First-principles data

Compound	Symmetry	Theory	Result
NaBi4S7	P-3m1, #164	r2SCAN+rVV10	unit cell volume 300.5 Å³; number of formula units Z 1
YIn2Ga2	I4/mmm	WC	unit cell volume 232.4 Å³; number of atoms in the cell 10
Ac2BiTe	Pmmn, #59	r2SCAN meta-GGA	unit cell volume 315.4 Å³; number of formula units Z 2
Sn2ZnO3	P21/m, #11	vdW-DF3-opt1	unit cell volume (12 atoms) 208.5 Å³